Computed values

compound & space group & system & functional & remark & result \\
\hline
TiCo6As4 & P-6m2 & - & r2SCAN meta-GGA & - & states at the Fermi level per eV per atom of its element (Ti 3d) 1.07; states at the Fermi level per eV per atom of its element (Co 3d) 0.45; states at the Fermi level per eV per atom of its element (As 4s) 0.013; states at the Fermi level per eV per atom of its element (As 4p) 0.12 \\
FrNaAg$_{2}$Po$_{2}$ & P$\bar{3}$m1 & - & r²SCAN+rVV10 & - & formation energy -0.54 eV/atom \\
Ti2Ag & I4/mmm & +2% uniaxial strain along [100] & MACE-MPA-0 (machine-learned potential) & - & lowest optical phonon at the zone centre (negative if imaginary) 114.1 cm⁻¹ \\
Fm-3m Pd(100) on Fm-3m SrS(100) & - & - & r²SCAN+rVV10 & this method failed a lab check: work of separation & work of separation 1.53 J/m² \\